Computed values

Compound & Symmetry & Method & Theoretical density [g/cm³] & Energy above the convex hull of competing phases [meV atom⁻¹] & Crystal binding energy relative to isolated atoms [eV atom⁻¹] & N(EF) [per eV per atom] \\
\hline
Zr2RuCu & Fm-3m & r²SCAN & 8.29 & 67 & 5.77 & 0.68 \\